Compound	Space group	Case	Theory	Remark	Result
NiAl2S4	P4122	at 600 K	r2SCAN	-	frequency at 50% cumulative lattice thermal conductivity for 100 nm grains 82 cm-1; frequency at 90% cumulative lattice thermal conductivity for 100 nm grains 184 cm-1
Ba2Zn3	R-3m	-	r2SCAN	-	(ρλ)_c 25.86 10⁻¹⁶ Ω m²
MoPt12Ga3	P4/mmm	-	r2SCAN	-	fractional change in magnetic moment per fractional change in volume 1.94; bulk modulus 243 GPa
Ta3W	P4/mmm	-	r2SCAN	-	Ta phonon band center 132 cm-1; W phonon band center 132 cm-1
Sn2SSe	Pmc2_1	freestanding sheet, 1-layer-thick film	rev-vdW-DF2	-	cleavage energy Ecl 0.5 J/m2
ZrZn2In	P4/mmm	-	r2SCAN	-	Zr 4d partial density of states at the Fermi level per eV per Zr atom 0.92; Zn 3d partial density of states at the Fermi level per eV per Zn atom 0.010; In 5s partial density of states at the Fermi level per eV per In atom 0.006; In 5p partial density of states at the Fermi level per eV per In atom 0.17
HgZn3(CO3)4	R32	-	r2SCAN shifted to the HSE06 gap	-	static index of refraction (electronic only) 1.80; ε_inf 3.24; RI at 589 nm 1.83; Δn (long-wavelength limit) 0.211; double refraction for 589 nm light 0.226; νd 41
Zr3Ir	I-42m	-	r2SCAN	-	μ0M 0.034 T; spin polarization P at the Fermi energy 8 %
Na2Te	Fm-3m	(331) surface, ending in Na over Te	r2SCAN+rVV10	-	surface energy 0.3 J/m2
a-SiO2–Al2O3 (93 mol% SiO2, 7 mol% Al2O3)	-	-	r2SCAN	a learned potential made the glass	static dielectric constant 4.138
Sc2SbBi	P6_3/mmc	under 1.5 GPa pressure	LAK	-	mean density of states in a window of roughly ±0.2 eV centred on EF 0.192 states/eV per atom
LiAgCaCl4	Imma	-	r2SCAN	-	⟨V_Bader⟩(Li) 3.8 Å^3; ⟨V_Bader⟩(Ag) 23.9 Å^3; ⟨V_Bader⟩(Ca) 13.0 Å^3; ⟨V_Bader⟩(Cl) 31.8 Å^3
Pt5Ga2	Pnma	-	r2SCAN	-	V/N 15 A^3/atom
Ni7Ge	Fm-3m	(001) in-plane biaxial strain of +3.6%	HSE06	doubtful	lowest optical phonon frequency at Γ (imaginary shown as negative) 115.4 cm-1
HoP5	P2_1/m	-	r2SCAN + spin-orbit coupling	The undoped crystal's own electrons and holes change the coefficient by 10 μV/K or more up to 10¹⁹ per cm³ at 600 K and up to 10²⁰ at 900 K, and the second set's often at heavier doping and lower temperature too. Those values, of which some even have their sign reversed, hang on the gap, and on giving electrons and holes the same relaxation time. r2SCAN usually makes a gap too narrow. In the DFT code and without spin-orbit coupling, HSE06 gives these bands a gap of 0.67 eV	smallest principal value of intrinsic σ/τ at 300 K 0.0028 ×10¹⁸ per Ω m s; smallest principal value of intrinsic σ/τ at 600 K 0.15 ×10¹⁸ per Ω m s; smallest principal value of intrinsic σ/τ at 900 K 0.78 ×10¹⁸ per Ω m s
Fe2GeO5	Cmcm	-	r2SCAN+U shifted to the HSE06 gap	-	E_onset (direct absorption, α = 1/μm) 3.81 eV; calculated energy difference ΔE (absorption onset minus band gap) 0.19 eV; E_onset (direct absorption, α = 10/μm) 4.07 eV; direct absorption coefficient at 589 nm 0.00 per μm; maximum theoretical PV efficiency for a 0.5-micrometer-thick absorber (direct absorption only) 0.3 %
MgBi2	Cmcm	-	r2SCAN+rVV10	-	N(EF) with SOC 0.46 per eV per atom
V9Mo2	C2/m	-	r2SCAN	-	bulk modulus B0 196 GPa
Pu	P2_1/m	-	r2SCAN	-	6d orbital population per Pu atom (occupied states) 2.1; barycentre of the filled part of the Pu 6d band referenced to the Fermi energy -1.58 eV; 5f orbital population per Pu atom (occupied states) 5.3; barycentre of the filled part of the Pu 5f band referenced to the Fermi energy -1.07 eV
NbRuAs	F-43m	-	LDA	without LO-TO splitting	maximum zone-center phonon frequency (no LO-TO splitting) 253 cm-1
Sc12Co6Te	Im-3	-	r2SCAN	-	heat of formation -0.3 eV/atom
Ti2CuAl2	I4mm	(001) in-plane biaxial strain of +2%	HSE06	-	mean density of states in a window of roughly ±0.2 eV centred on EF 0.389 states/eV per atom
(110) Co2PtNi2Al5 surface	P4/mmm	thickness t = 4.0 Å	PBEsol	-	mean density of states in a window of roughly ±0.2 eV centred on EF 0.873 states/eV per atom
Al4GeO4	Cmc2_1	-	PBEsol	-	V/N 16 A^3/atom